Simulation summary

At the HSE06 hybrid DFT level, Li2SiN4S in I-4 shows a calculated bandgap of 5.02 eV. According to r²SCAN+U, post-perovskite NaCoF3 (remark: without LO-TO splitting) has a highest Γ-point phonon frequency of 469 1/cm.